Simulation summary

Calculations on Mg vacancy in Sr2MgTeO6 (space group C2/m) with r2SCAN with HSE06 band edges yield a charge-state transition level (-/2-) referenced to the VBM of 1.30 eV and a charge-state transition level (-/2-) under the CBM of 3.28 eV.
With r2SCAN with HSE06 band edges, we obtain for Tb replacing Ba in Ba₃MgNb₂O₉ (space group P3̄m1) (site 1a at 0 0 0) (remark: further charges may be stable; 4f levels left out) a charge-state transition level (+/0) referenced to the VBM of 3.82 eV.
Calculations on an O vacancy defect in ZnInAlO₄ (space group Cmcm) (site 8g at 0.24 0.51 0.25) with HSE06 (remark: further charges may be stable) yield a charge-state transition level (2+/0) referenced to the VBM of 2.35 eV and a charge-state transition level (2+/0) under the CBM of 0.98 eV.
Calculations on the H interstitial in Ca₂Ta₂O₇ (space group C2/m) with HSE06 yield a charge-state transition level (+/-) referenced to the VBM of 4.39 eV and a charge-state transition level (+/-) under the CBM of 1.86 eV.
With r2SCAN with HSE06 band edges, we obtain for interstitial O in α-BiAsO₄ (remark: further charges may be stable) a charge-state transition level (2+/0) referenced to the VBM of 1.05 eV, a charge-state transition level (2+/0) under the CBM of 3.77 eV, a charge-state transition level (0/2-) referenced to the VBM of 2.10 eV and a charge-state transition level (0/2-) under the CBM of 2.72 eV.
With HSE06, we obtain for Cu on Mg's site in MgSeO4 (space group Pnma) a charge-state transition level (+/0) referenced to the VBM of 0.39 eV, a charge-state transition level (+/0) under the CBM of 5.24 eV, a charge-state transition level (0/-) referenced to the VBM of 4.51 eV, a charge-state transition level (0/-) under the CBM of 1.11 eV, a charge-state transition level (-/2-) referenced to the VBM of 4.83 eV and a charge-state transition level (-/2-) under the CBM of 0.79 eV.
Calculations on C replacing O in cristobalite-type BAsO₄ with r2SCAN with HSE06 band edges (remark: further charges may be stable) yield a charge-state transition level (0/2-) referenced to the VBM of 4.85 eV and a charge-state transition level (0/2-) under the CBM of 2.01 eV.
With HSE06, we obtain for interstitial N in BN (space group F-43m) a charge-state transition level (+/0) referenced to the VBM of 1.29 eV, a charge-state transition level (+/0) under the CBM of 4.51 eV, a charge-state transition level (0/-) referenced to the VBM of 3.34 eV and a charge-state transition level (0/-) under the CBM of 2.46 eV.
Calculations on interstitial H in orthorhombic Y2TiO5 (space group Pnma) with r2SCAN with HSE06 band edges yield a charge-state transition level (+/-) referenced to the VBM of 3.62 eV and a charge-state transition level (+/-) under the CBM of 1.57 eV.
With HSE06, we obtain for interstitial F in Sr₃B₆O₁₁F₂ (space group P2₁) a charge-state transition level (+/0) referenced to the VBM of 0.75 eV, a charge-state transition level (+/0) under the CBM of 6.50 eV, a charge-state transition level (0/-) referenced to the VBM of 0.84 eV and a charge-state transition level (0/-) under the CBM of 6.40 eV.
Calculations on Te on Cd's site in Mg2CdTe3 (space group Cc) with HSE06 (remark: further charges may be stable) yield a charge-state transition level (2+/+) referenced to the VBM of 0.34 eV, a charge-state transition level (2+/+) under the CBM of 2.37 eV, a charge-state transition level (+/0) referenced to the VBM of 0.71 eV, a charge-state transition level (+/0) under the CBM of 2.00 eV, a charge-state transition level (0/2-) referenced to the VBM of 1.87 eV and a charge-state transition level (0/2-) under the CBM of 0.84 eV.
With r2SCAN+rVV10 with HSE06 band edges, we obtain for F replacing Te in Cd₄TeSe₃ (space group P4̄3m) (remark: further charges may be stable) a charge-state transition level (+/0) referenced to the VBM of 1.39 eV and a charge-state transition level (+/0) under the CBM of 0.01 eV.
With HSE06, we obtain for the complex formed by Al replacing La and a La vacancy defect in A-La₂O₃ (remark: the host may rearrange around Al_La–v_La(-1); Al_La–v_La can rearrange into a lower defect) a charge-state transition level (-/3-) referenced to the VBM of 1.62 eV and a charge-state transition level (-/3-) under the CBM of 3.69 eV.
With r2SCAN+rVV10 with HSE06 band edges, we obtain for a Bi vacancy defect in Bi₂Ge₂S₅ (space group P3̄m1) (remark: further charges may be stable; By its imaginary polar vibration the perfect crystal would distort at 0 K, and these numbers are for the undistorted form) a charge-state transition level (+/3-) referenced to the VBM of 0.02 eV and a charge-state transition level (+/3-) under the CBM of 0.96 eV.
With HSE06, we obtain for Ho on Pd's site in PdSe (space group P42/mbc) (site 8g at 0.11 0.61 0.25) (remark: further charges may be stable; 4f levels left out) a charge-state transition level (+/0) referenced to the VBM of 0.91 eV and a charge-state transition level (+/0) under the CBM of 0.01 eV.
Calculations on the H interstitial in Na₃SbO₃ (space group I4̄3m) with r2SCAN with HSE06 band edges yield a charge-state transition level (+/0) referenced to the VBM of 2.20 eV, a charge-state transition level (+/0) under the CBM of 1.88 eV, a charge-state transition level (0/-) referenced to the VBM of 2.30 eV and a charge-state transition level (0/-) under the CBM of 1.79 eV.
With r2SCAN with HSE06 band edges, we obtain for N replacing O in Sm(IO₃)₃ (space group P2₁/c) (site 4e at 0.36 0.66 0.05) (remark: 4f levels left out) a charge-state transition level (3+/2+) referenced to the VBM of 0.30 eV, a charge-state transition level (3+/2+) under the CBM of 4.69 eV, a charge-state transition level (0/-) referenced to the VBM of 2.76 eV and a charge-state transition level (0/-) under the CBM of 2.23 eV.
Calculations on the complex formed by Ca replacing Ga and Li replacing Ga in monoclinic Ga₂O₃ with PBE0 yield a charge-state transition level (0/-) referenced to the VBM of 2.03 eV, a charge-state transition level (-/2-) referenced to the VBM of 2.58 eV and a charge-state transition level (2-/3-) referenced to the VBM of 2.99 eV.
With HSE06, we obtain for interstitial Ta in Mg₂TaN₃ (space group C2/m) (remark: further charges may be stable) a charge-state transition level (2+/+) referenced to the VBM of 2.13 eV, a charge-state transition level (2+/+) under the CBM of 0.00 eV, a charge-state transition level (+/0) referenced to the VBM of 2.13 eV and a charge-state transition level (+/0) under the CBM of 0.00 eV.
Calculations on a Cd vacancy defect in CdGa₄As₄Se (space group R3m) with r2SCAN with HSE06 band edges (remark: further charges may be stable) yield a charge-state transition level (-/2-) referenced to the VBM of 0.46 eV and a charge-state transition level (-/2-) under the CBM of 0.65 eV.
With HSE06, we obtain for Li on Sr's site in Sr(SCN)2 (space group C2/c) (remark: further charges may be stable) a charge-state transition level (0/-) referenced to the VBM of 0.72 eV and a charge-state transition level (0/-) under the CBM of 4.29 eV.
With r2SCAN with HSE06 band edges, we obtain for interstitial S in Zn₄BeS₅ (space group I4̄m2) a charge-state transition level (2+/+) referenced to the VBM of 0.42 eV, a charge-state transition level (2+/+) under the CBM of 3.33 eV, a charge-state transition level (+/0) referenced to the VBM of 1.12 eV, a charge-state transition level (+/0) under the CBM of 2.64 eV, a charge-state transition level (0/-) referenced to the VBM of 3.12 eV and a charge-state transition level (0/-) under the CBM of 0.63 eV.
With HSE06, we obtain for Mg replacing Pm in Cs₃Pr₂PmS₆ (space group C2/m) (remark: 4f levels left out) a charge-state transition level (3+/+) referenced to the VBM of 0.68 eV, a charge-state transition level (3+/+) under the CBM of 2.32 eV, a charge-state transition level (+/-) referenced to the VBM of 0.96 eV and a charge-state transition level (+/-) under the CBM of 2.05 eV.
With r2SCAN with HSE06 band edges, we obtain for the H interstitial in MgZn₂N₂ (space group P3̄m1) a charge-state transition level (+/0) referenced to the VBM of 1.45 eV and a charge-state transition level (+/0) under the CBM of 0.00 eV.